First-principles data

At the HSEsol level, Li5AgV2S6Se2 (space group Cm) (remark: doubtful: it includes the strain energy of another functional's geometry) shows a mixing enthalpy with respect to R3m Ag₃VS₃Se and R3m Li₃VS₃Se of -6.512 meV atom⁻¹.